- Zr2W3TiC6 [P4mm], biaxial ε_∥ = -1%, (100) plane: r2SCAN-L density of states within about 0.4 eV of the Fermi level 0.401 states/eV per atom
- Ge5C7 [Cm], biaxial ε_∥ = -2.4%, (001) plane: rSCAN density of states within about 0.4 eV of the Fermi level 0.182 states/eV per atom
- Pb4Ir2Pt2C3N [Fmmm]: SG4 density of states within about 0.4 eV of the Fermi level 0.388 states/eV per atom
- Mg2Y2Ag3Au [I4mm]: r²SCAN density of states within about 0.4 eV of the Fermi level 0.520 states/eV per atom, highest zone-centre vibration of the computed cell 219.9 cm⁻¹, energy of mixing from MgYAu2 and MgYAg2 in the P4/mmm structure -6.868 meV/atom
- MgNi2In4 [R-3m], Co dopant on a Ni site (Co_{Ni}), 1 out of 8: DFT-LDA density of states within about 0.4 eV of the Fermi level 0.525 states/eV per atom
- W6Ru7 [R-3m]: HSE density of states within about 0.4 eV of the Fermi level 0.774 states/eV per atom
- Rh3Ni3Ru2Al8 [P4/mmm], biaxial ε_∥ = +1%, (001) plane: DFT-LDA density of states within about 0.4 eV of the Fermi level 0.351 states/eV per atom
- RuNi3Al4 [Cmmm], Co dopant on a Ru site (Co_{Ru}), 1 out of 4: GGA-PBEsol density of states within about 0.4 eV of the Fermi level 0.490 states/eV per atom
- Sr2PtAuIn12 [I4/mmm]: r²SCAN density of states within about 0.4 eV of the Fermi level 0.300 states/eV per atom
- Mg4GaPb [P4/mmm]: r²SCAN density of states within about 0.4 eV of the Fermi level 0.337 states/eV per atom
- TiNbWAl9 [Cm], Mo dopant on a Nb site (Mo_{Nb}), 1 out of 5: r²SCAN density of states within about 0.4 eV of the Fermi level 0.235 states/eV per atom
- CeFe2Zn3 [P6/mmm]: r2SCAN+SOC (remark: doubtful) density of states within about 0.4 eV of the Fermi level 1.385 states/eV per atom, largest spin moment on one atom 2.690 μB, largest orbital moment on one atom, in size 0.312 μB
- NbIr7 [Fm-3m]: HSE density of states within about 0.4 eV of the Fermi level 0.563 states/eV per atom
- Nb2Mn3Rh [P6_3/mmc], Cu dopant on a Rh site (Cu_{Rh}), 1 out of 6: GGA-PBEsol density of states within about 0.4 eV of the Fermi level 1.074 states/eV per atom
- SnP2 [Pa-3]: r²SCAN density of states within about 0.4 eV of the Fermi level 0.190 states/eV per atom, shear modulus (Hill average) 43.79 GPa, Young's modulus (Hill average) 110.5 GPa, elastic constant C11 129.7 GPa, elastic constant C12 51.21 GPa, elastic constant C44 47.12 GPa
- Ca4RhPd3 [P4/mmm], neutral Rh-on-Pd antisite (Rh_{Pd}) (site 1 of 3), 32-atom simulation cell: HSE density of states within about 0.4 eV of the Fermi level 0.317 states/eV per atom
- Ti8C4O3 [C2/m], neutral interstitial C (C_{i}), 30-atom simulation cell: DFT-LDA density of states within about 0.4 eV of the Fermi level 0.370 states/eV per atom
- MnCo2Ge [I4/mmm]: HSE density of states within about 0.4 eV of the Fermi level 0.474 states/eV per atom, spin polarisation near the Fermi level -30.57 %, largest spin moment on one atom 3.653 μB; vs measured: MnCo2Ge (Fm-3m): ordered moment 3.61 μB (for Mn, spin moment, neutron scattering)
- ZrTiAl6 [P4/nmm], 2/2 superlattice: WC density of states within about 0.4 eV of the Fermi level 0.327 states/eV per atom
- MgLa2InN [P4/mmm]: vdW-DF3-opt2 density of states within about 0.4 eV of the Fermi level 0.463 states/eV per atom
- Y2BiO2 [I4/mmm], Sn dopant on a Bi site (Sn_{Bi}), 1 out of 5: r²SCAN density of states within about 0.4 eV of the Fermi level 0.147 states/eV per atom
- Ni3CuAl2 [P4/mmm]: BLYP (remark: doubtful: the average over energy may be far from the value at the Fermi level itself, and can even change the other way) density of states within about 0.4 eV of the Fermi level 0.458 states/eV per atom
- TaPtSi [Pnma]: HSE density of states within about 0.4 eV of the Fermi level 0.395 states/eV per atom
- MnAl2 [P6/mmm]: GGA-PBEsol (remark: not the ground state) density of states within about 0.4 eV of the Fermi level 0.741 states/eV per atom, spin polarisation near the Fermi level -13.99 %, highest zone-centre vibration of the computed cell 458.2 cm⁻¹, largest spin moment on one atom 1.709 μB
- CrRh3 [Pm-3m], Cd substituting for Rh, 1 in 24: GGA-PBEsol density of states within about 0.4 eV of the Fermi level 1.002 states/eV per atom, spin polarisation near the Fermi level 32.45 %, net spin moment of the cell 10.68 μB, largest spin moment on one atom 1.991 μB
- W2TiMoS8 [P3m1], Sb dopant on a Mo site (Sb_{Mo}), 1 out of 4: HSE12s density of states within about 0.4 eV of the Fermi level 0.145 states/eV per atom
- LaAuSi [P6_3/mmc], Cu dopant on an Au site (Cu_{Au}), doped with 25% copper: HSE density of states within about 0.4 eV of the Fermi level 0.373 states/eV per atom
- Zn2Si [Fm-3m]: r²SCAN density of states within about 0.4 eV of the Fermi level 0.199 states/eV per atom, shear modulus (Hill average) 31.21 GPa, Young's modulus (Hill average) 83.17 GPa, elastic constant C11 111.3 GPa, elastic constant C12 68.34 GPa, elastic constant C44 40.09 GPa
- rock-salt ZrC [Fm-3m], Ag substituting for Zr, 1 in 16: BEEF-vdW density of states within about 0.4 eV of the Fermi level 0.231 states/eV per atom
- CoPd [P3m1], Li substituting for Pd (site 3 of 6), 5.56% Li: HSE (remark: doubtful: the cell isn't fully relaxed) density of states within about 0.4 eV of the Fermi level 0.346 states/eV per atom, spin polarisation near the Fermi level -27.92 %, net spin moment of the cell 41.19 μB, largest spin moment on one atom 2.347 μB
- MgNb2C [Cm]: WC (remark: doubtful: the average over energy may be far from the value at the Fermi level itself, and can even change the other way) density of states within about 0.4 eV of the Fermi level 0.626 states/eV per atom
- cubic BaNbO3, La dopant on a Nb site (La_{Nb}), 1 out of 7: r2SCAN+D3(BJ)-ATM+SOC density of states within about 0.4 eV of the Fermi level 0.230 states/eV per atom